Calculated properties

* AlB (P-6m2, No. 187): DFT-r2SCAN net moment 0.00 μB per formula unit